DFT results

Compound; Space group; System; Functional; Remark; Result; experiment
bismuth copper sulfide (Bi5Cu4S10); #12; -; r2SCAN meta-GGA; -; 46 component of the elastic stiffness tensor in Voigt notation -1.0 GPa; -
GaInTeS5; #1; -; DD-RSH-CAM+SOC; -; computed smallest direct gap 3.140 eV; -
Ni2TeS2; P-1; -; r2SCAN+rVV10; -; "ρ_calc 5.95 g/cm^3; energy relative to competing phases 50 meV atom⁻¹; cohesive energy (E_coh) 4.07 eV/atom; DOS at EF 0.44 per eV per atom"; -
actinium iron indium oxide (Ac2FeInO6); #12; -; HSE06 hybrid DFT; -; magnitude of the largest Fe magnetic moment within atomic spheres 4.04 Bohr magnetons; -
manganese tin oxide (MnSnO3); #148; on the lattice of MgSnO3; DFT (PBEsol); -; magnetization M 1.00 μB per atom; -
PtCu3; Pm-3m; +1.5% uniaxial strain along [110]; HSE06 hybrid DFT; -; computed band gap 0.00 eV; unstrained PtCu3 (ordered L1_2, Pm-3m): band gap = 0 eV (metallic, no gap)
C7H17Br2MnNO4; #4; -; r2SCAN+rVV10; -; "C 2p electron count per atom (filled states) 2.7; mean energy of the filled carbon 2p states measured from the valence band edge -6.11 eV; O 2p electron count per atom (filled states) 4.6; mean energy of the filled oxygen 2p states measured from the valence band edge -5.10 eV; Br 4p electron count per atom (filled states) 5.7; mean energy of the filled bromine 4p states measured from the valence band edge -1.89 eV"; -
ZrTiCN; #160; neutral C vacancy (VC), 28-atom cell; r2SCAN meta-GGA; -; "average outward movement of the atoms coordinating the defect site 0.110 Å; largest displacement of a host atom 0.153 Å"; -
potassium lithium copper bromide (KLiCu2Br4); #23; +0.5% uniaxial strain along [010]; r2SCAN meta-GGA; -; frequency of the lowest Γ-point optical mode (negative values denote imaginary frequencies) 35.31 1/cm; -
potassium rhodium uranium selenide (K2Rh2USe6); #12; -; r2SCAN+rVV10; -; magnetization M 0.00 μB per atom; -
Ti-V-Mn compound TiVMn2; #123; -; r2SCAN meta-GGA; -; "volume-normalized absorption cross section of a small nanosphere in water (400–700 nm) 11 μm²/μm³; volume-normalized absorption cross section of a small nanosphere in water (700–1350 nm) 5.8 μm²/μm³"; -
Cd7ZnTe8; F-43m; Te on Zn's site; DD-RSH-CAM; -; "(2+/+) level relative to the valence band maximum 0.21 eV; (2+/+) level's depth below the conduction band minimum 1.80 eV; (+/0) level relative to the valence band maximum 0.55 eV; (+/0) level's depth below the conduction band minimum 1.47 eV; (0/−) level relative to the valence band maximum 1.56 eV; (0/−) level's depth below the conduction band minimum 0.46 eV"; -
Fe2GaC; P63/mmc; -; DFT (PBEsol); not the ground state; "second-order elastic constant C13 163.6 GPa; second-order elastic constant C33 296.9 GPa; second-order elastic constant C44 72.90 GPa; largest on-site spin moment 0.783 Bohr magnetons; Poisson's ratio from the Hill-averaged bulk and shear moduli 0.353; polycrystalline P-wave velocity 6.126 km/s"; -
titanium tantalum oxide (TiTaO4); #109; -; HSE06 hybrid DFT; -; "computed lowest direct bandgap 2.09 eV; computed energy gap including spin-orbit interaction 2.04 eV"; -
calcium rhodium cobalt phosphide (CaRhCoP2); #119; (100) slab, 5.8 Å film; HSE06 hybrid DFT; doubtful: it includes the strain energy of another functional's geometry; surface energy γ 1.46 J/m^2; -
BiInGeO5; C2/c; -; r2SCAN meta-GGA; has imaginary modes; "high-frequency relative permittivity 4.62; refractive index (RI) 2.15; refractive index anisotropy (Δn) 0.049; normal-incidence reflectance below the band gap 0.133; electronic polarizability 14.1 Å³ per formula unit; wavenumber of the highest-lying longitudinal polar phonon 793 1/cm"; -